Task: estimate the MACE-MPA-0+D3(BJ) (machine-learned potential) result for InAl2SbAs2 in Imm2, orthorhombic.
Answer: unit cell volume (Z = 2) 315.6 Å³ and volume per atom 26.30 Å³

Q: What does r2SCAN+rVV10 give for Hg4SiO4 in C2/m, monoclinic?
A: The unit cell volume is 2429 Å³ and the number of atoms in the cell is 144.

Task: estimate the r²SCAN result for Sc2RuSi2 (scandium ruthenium silicide) in C2/m, monoclinic.
Answer: unit cell volume 343.0 Å³ and number of atoms in the cell 20

Q: What does MACE-MPA-0 (machine-learned potential) give for HfWB2 (hafnium tungsten boride) in Amm2, orthorhombic?
A: The unit cell volume (Z = 2) is 91.58 Å³.

Task: estimate the HSE result for the Mg-Al compound Mg4Al in Immm, orthorhombic.
Answer: cell volume (10 atoms) 214.3 Å³

Task: estimate the r²SCAN result for the Au-Ag-Ni compound Au3AgNi2 in P4/mmm, tetragonal.
Answer: cell volume V 90.64 Å³ and number of atoms in the cell 6

Q: What does PBE+D3(BJ) give for B2NSb in Cmm2, orthorhombic?
A: The cell volume V (Z = 2) is 119.0 Å³.

Task: estimate the GGA-PBEsol result for Sc2Ni3Rh3B4 (scandium nickel rhodium boride) in Cmmm, orthorhombic.
Answer: cell volume V (24 atoms) 273.2 Å³

Task: estimate the r2SCAN+rVV10 result for monoclinic GeP.
Answer: unit cell volume 513.1 Å³, number of atoms in the cell 24 and volume per atom 21.38 Å³

Q: What does PBEsol+D3 give for NaAuH2 (sodium gold hydride) in R-3m, rhombohedral?
A: The cell volume V (hexagonal axes, Z = 3) is 160.5 Å³.

Q: What does r2SCAN+rVV10 give for C16H20O2P2 in P2_1/c, monoclinic?
A: The conventional cell volume is 748.8 Å³ and the number of formula units Z is 2.

Task: estimate the PET-OMAD-S (machine-learned potential) result for Ag2CdSiS2Se2 in Fmm2, orthorhombic.
Answer: unit cell volume (32 atoms) 742.0 Å³

Task: estimate the HSE06+D3(BJ) result for Zr2S3Se in Fmm2.
Answer: unit cell volume 429.4 Å³, number of formula units Z 4 and volume per atom 17.89 Å³

Q: What does DFT-LDA give for GeSiPAs in R3m, rhombohedral?
A: The volume of the unit cell (hexagonal axes) is 237.8 Å³ and the number of atoms in the cell is 12.

Q: What does GGA-PBEsol give for Nb4CdC2As in P-6m2, hexagonal?
A: The conventional cell volume (8 atoms) is 118.1 Å³.

Q: What does GGA-PBE give for the Nb-Ru-Al compound NbRu2Al in Fm-3m, cubic?
A: The unit cell volume (16 atoms) is 236.3 Å³.

Q: What does r²SCAN give for Hf2Al3C4 in P63/mmc?
A: The unit cell volume is 210.2 Å³, the number of atoms in the cell is 18 and the volume per atom is 11.68 Å³.

Task: estimate the r²SCAN result for Pd5TlP (palladium thallium phosphide) in P4/mmm, tetragonal.
Answer: unit cell volume (Z = 1) 111.2 Å³

Q: What does DFT-LDA give for InGaSSe in Cm, monoclinic (remark: doubtful: it relaxed to a cell whose proportions differ from the given one's by over 8%)?
A: The volume of the unit cell is 175.2 Å³ and the number of atoms in the cell is 8.

Q: What does r²SCAN give for the Cr-Fe-Pt compound Cr2FePt9 in P4/mmm, tetragonal?
A: The volume of the unit cell is 177.2 Å³ and the number of atoms in the cell is 12.

Q: What does rev-vdW-DF2 give for alpha-ZrNI in Pmmn?
A: The unit cell volume (Z = 2) is 145.7 Å³.

Q: What does r2SCAN+rVV10 give for GeS2 in P4_2/nmc, tetragonal?
A: The conventional cell volume is 133.0 Å³ and the number of atoms in the cell is 6.

Q: What does r²SCAN give for BaMnP2Se8 in P-3, trigonal?
A: The unit cell volume is 303.6 Å³, the number of formula units Z is 1 and the volume per atom is 25.30 Å³.

Task: estimate the r²SCAN result for C15 LaOs2 in Fd-3m, cubic.
Answer: unit cell volume 460.8 Å³, number of atoms in the cell 24 and volume per atom 19.20 Å³